Computed values

Within r2SCAN, O48 Sc23 Tc1 Y8 [P2, No. 3] (remark: the magnetic order is undecided) is found to have a largest atomic moment of 1.23 μB, a magnetisation of 0.02 T and a lead of parallel spins over the best other order of 0.0 meV per magnetic atom.
Mo6Fe6C [Fd-3m] was studied in r2SCAN, where its largest atomic moment equals 2.65 μB, its magnetisation equals 0.95 T, its size of the spin polarisation at Fermi level equals 1 % and its lead of parallel spins over the best other order equals 114 meV per magnetic atom.
Within r2SCAN, N8 Ti4 V3 [R-3m, No. 166] is found to have a largest atomic moment of 1.11 μB, a magnetisation of 0.00 T, a size of the spin polarisation at Fermi level of 0.00 % and a lead of parallel spins over the best other order of -70 meV per magnetic atom.
Tl2MnCl4 [I4/mmm] was studied in r2SCAN+rVV10, where its largest atomic moment equals 4.34 μB, its magnetisation equals 0.00 T and its lead of parallel spins over the best other order equals -61 meV per magnetic atom.